Calculated properties

Hf2Ti4AgSb [No. 6] / SG4 / volume of the unit cell: 144.1 Å³ / number of atoms in the cell: 8
Li3NbS3Te [R3m] / DFT-PBEsol / volume of the unit cell (hexagonal axes): 685.9 Å³ / number of atoms in the cell: 24
Ag12Zn3Sn [No. 123] / DFT (r2SCAN) / volume of the unit cell (Z = 1): 273.0 Å³
Ni5B3 [No. 123] / DFT (r2SCAN) / volume of the unit cell: 72.32 Å³ / number of formula units Z: 1 / volume per atom: 9.040 Å³
GaSiS [No. 164] / r²SCAN+rVV10 / volume of the unit cell (Z = 2): 127.7 Å³
AlSeH [No. 1] / MACE-MPA-0+D3(BJ) (machine-learned potential) / volume of the unit cell: 119.9 Å³ / number of atoms in the cell: 6
ScZr4TaSi4 [No. 83] / PET-OMat-S (machine-learned potential) / volume of the unit cell (Z = 1): 182.5 Å³ / volume per atom: 18.25 Å³
Ni3In [No. 139] / DFT (r2SCAN) / volume of the unit cell: 101.1 Å³ / number of formula units Z: 2 / volume per atom: 12.64 Å³
MoN2 [Fd-3m] / BLYP / volume of the unit cell (24 atoms): 634.1 Å³
La2Pd11Ga3Th4O10 [No. 63] / DFT (r2SCAN) / volume of the unit cell: 1888 Å³ / number of atoms in the cell: 120
Ag5ScF8 [No. 12] / PET-MAD-S 1.6 (machine-learned potential) / volume of the unit cell: 431.4 Å³ / number of atoms in the cell: 28
Ta3W2Cu [No. 123] / DFT-PBEsol / volume of the unit cell (6 atoms): 95.71 Å³